formula; symmetry; method; result
Ba2MgMoO6; Fm-3m; r2SCAN; "mean vibrational wavenumber of the Ba sublattice 111 1/cm; mean vibrational wavenumber of the Mg sublattice 300 1/cm; mean vibrational wavenumber of the Mo sublattice 273 1/cm; mean vibrational wavenumber of the O sublattice 404 1/cm"
BaSr2Bi2; P-3m1; r2SCAN+rVV10; "mean vibrational wavenumber of the Ba sublattice 68 1/cm; mean vibrational wavenumber of the Sr sublattice 101 1/cm; mean vibrational wavenumber of the Bi sublattice 64 1/cm"
Rb5LiNiSi2O8; C2/c; r2SCAN+U; "mean vibrational wavenumber of the Rb sublattice 83 1/cm; mean vibrational wavenumber of the Li sublattice 459 1/cm; mean vibrational wavenumber of the Ni sublattice 260 1/cm; mean vibrational wavenumber of the Si sublattice 577 1/cm; mean vibrational wavenumber of the O sublattice 445 1/cm"
MgHg2Te3; Cmc21; r2SCAN+rVV10; "mean vibrational wavenumber of the Mg sublattice 227 1/cm; mean vibrational wavenumber of the Hg sublattice 58 1/cm; mean vibrational wavenumber of the Te sublattice 104 1/cm"